Simulation summary

DFT (LDA) run on NaLiH4O2BrI (Pm) finished: lowest optical phonon at the zone centre (negative if imaginary) = 44.43 cm⁻¹, mean electronic relative permittivity = 3.136, long-wavelength refractive index (mean over directions) = 1.771
DFT-PBEsol run on EuCu₂Ga₂ (P4/nmm) finished: lowest optical phonon at the zone centre (negative if imaginary) = 45.77 cm⁻¹
r2SCAN+D3(BJ) run on TaPt2SSe5 (P3m1), at 3 GPa finished: lowest optical phonon at the zone centre (negative if imaginary) = 30.10 cm⁻¹
DFT-r2SCAN run on RbTaF₆ (Fm3̄m), uniaxial ε_[001] = +2%, ε_⊥ = 0 finished: lowest optical phonon at the zone centre (negative if imaginary) = 16.14 cm⁻¹, mean electronic relative permittivity = 1.642, long-wavelength refractive index (mean over directions) = 1.281, birefringence (extraordinary less ordinary index) = -0.002
DFT-PBEsol run on ZrPt₂Ag (I4/mmm) finished: lowest optical phonon at the zone centre (negative if imaginary) = 119.5 cm⁻¹, resistivity from phonons at 300 K (in the basal plane) = 11.31 μΩ cm, resistivity from phonons at 300 K (along c) = 6.284 μΩ cm, electron-phonon coupling constant λ = 0.155, electrons' mean free path at 300 K = 17.33 nm
DFT-HSE06 run on Mn₂OsAl₃ (P4/mmm) (remark: doubtful) finished: lowest optical phonon at the zone centre (negative if imaginary) = 111.5 cm⁻¹
DFT-r2SCAN run on ordered Cd₀.₅Zn₀.₅S₀.₇₅Se₀.₂₅ (Cmm2), ε_[010] = +1.2%, uniaxial finished: lowest optical phonon at the zone centre (negative if imaginary) = 53.56 cm⁻¹, mean electronic relative permittivity = 5.752, long-wavelength refractive index (mean over directions) = 2.398
r2SCAN+D3(BJ) run on Ba₂InO₃Cl (P4/nmm) finished: lowest optical phonon at the zone centre (negative if imaginary) = 40.62 cm⁻¹, mean electronic relative permittivity = 3.834, long-wavelength refractive index (mean over directions) = 1.958, birefringence (extraordinary less ordinary index) = -0.015
DFT-PBEsol run on RbY₂TlS₄ (P6̄m2) finished: lowest optical phonon at the zone centre (negative if imaginary) = 42.35 cm⁻¹, mean electronic relative permittivity = 6.113, long-wavelength refractive index (mean over directions) = 2.473, birefringence (extraordinary less ordinary index) = -0.135
DFT-PBEsol run on CaGe2O5 (P-1), -1% biaxial strain in the (100) plane finished: lowest optical phonon at the zone centre (negative if imaginary) = 103.0 cm⁻¹
PET-OMAD-S+D3(BJ) (machine-learned potential) run on CS₂ (P4₂/mnm), under 6 GPa finished: lowest optical phonon at the zone centre (negative if imaginary) = 109.8 cm⁻¹
DFT-r2SCAN run on YPb (Cmcm) finished: lowest optical phonon at the zone centre (negative if imaginary) = 42.42 cm⁻¹
HISS run on Ba₂ZnAl (R3m) finished: lowest optical phonon at the zone centre (negative if imaginary) = 49.21 cm⁻¹
PET-OMAD-S (machine-learned potential) run on ordered ZrIrGa₀.₅Al₀.₅ (P6̄m2) finished: lowest optical phonon at the zone centre (negative if imaginary) = -71.52 cm⁻¹
PET-OMAD-S (machine-learned potential) run on ordered Sn₀.₁Si₀.₉ (Imm2) finished: lowest optical phonon at the zone centre (negative if imaginary) = 65.99 cm⁻¹, mean lattice thermal conductivity at 300 K = 26.00 W/(m K), mean lattice thermal conductivity at 300 K with a single isotope of each element = 27.35 W/(m K)
MACE-MPA-0 (machine-learned potential) run on CrB-type SrSi (Cmcm) finished: lowest optical phonon at the zone centre (negative if imaginary) = 97.33 cm⁻¹
rVV10 run on C₆H₄Br₂O₂Se (Pc), under 1 GPa finished: lowest optical phonon at the zone centre (negative if imaginary) = 28.61 cm⁻¹
PET-OMat-S (machine-learned potential) run on MnAuNi (I4mm) (remark: not the ground state) finished: lowest optical phonon at the zone centre (negative if imaginary) = 137.9 cm⁻¹
DFT-PBEsol run on ordered In₀.₅Al₀.₅P (P4̄m2), under 1.5 GPa finished: lowest optical phonon at the zone centre (negative if imaginary) = 57.79 cm⁻¹
PET-MAD-S 1.6 (machine-learned potential) run on NbTa₂MoB₄ (Amm2) finished: lowest optical phonon at the zone centre (negative if imaginary) = 149.7 cm⁻¹
DFT (LDA) run on Cs₂AgCl (Cmcm) finished: lowest optical phonon at the zone centre (negative if imaginary) = 17.18 cm⁻¹
DFT-r2SCAN run on Ca₂SbN₃ (C2/c) finished: lowest optical phonon at the zone centre (negative if imaginary) = 123.0 cm⁻¹
DFT-r2SCAN run on Cs2SeI4 (I4/mmm), +2.4% biaxial strain in the (001) plane finished: lowest optical phonon at the zone centre (negative if imaginary) = 17.13 cm⁻¹, mean electronic relative permittivity = 3.420, long-wavelength refractive index (mean over directions) = 1.849
DFT-HSE06 run on MoPdZn₂ (P4/mmm) finished: lowest optical phonon at the zone centre (negative if imaginary) = 97.93 cm⁻¹
PET-OMAD-S (machine-learned potential) run on Ta₃Pb (P4/mmm) finished: lowest optical phonon at the zone centre (negative if imaginary) = 104.8 cm⁻¹
DFT-r2SCAN run on Co2Ni2GeTi (P4mm) (remark: doubtful: it relaxed to a cell whose proportions differ from the given one's by over 8%) finished: lowest optical phonon at the zone centre (negative if imaginary) = 123.6 cm⁻¹
rVV10 run on GaBi₃SeTe₅ (Pm) finished: lowest optical phonon at the zone centre (negative if imaginary) = -32.23 cm⁻¹
DFT-PBEsol run on ordered In₀.₂₅Ga₀.₅Al₀.₂₅As (Amm2), uniaxial ε_[100] = -3%, ε_⊥ = 0 finished: lowest optical phonon at the zone centre (negative if imaginary) = 38.38 cm⁻¹
rev-vdW-DF2 run on NbRuSi (P6̄m2), +3% biaxial strain parallel to (101̄0) finished: lowest optical phonon at the zone centre (negative if imaginary) = 116.0 cm⁻¹
DFT-PBEsol run on RuCoGaGe (F-43m) finished: lowest optical phonon at the zone centre (negative if imaginary) = 186.3 cm⁻¹, electron-phonon coupling constant λ = 0.182, electrons' mean free path at 300 K = 12.09 nm
MACE-MPA-0 (machine-learned potential) run on InGa₄Al₂Sb₇ (R3m) finished: lowest optical phonon at the zone centre (negative if imaginary) = 24.51 cm⁻¹
DFT-PBEsol run on InPS3Se (P1), +3% uniaxial strain along [001], other dimensions held finished: lowest optical phonon at the zone centre (negative if imaginary) = 60.69 cm⁻¹, mean electronic relative permittivity = 6.266, long-wavelength refractive index (mean over directions) = 2.503